When monoclinic Ti2CoCu (space group P21/m) is calculated with DFT (r2SCAN), the conventional cell volume is 110.3 Å³, the number of atoms in the cell is 8 and the volume per atom is 13.79 Å³. When hexagonal diamond Si (space group P63/mmc) is calculated with GFN1-xTB (tight binding), the unit-cell volume (4 atoms) is 88.12 Å³ and the volume per atom is 22.03 Å³.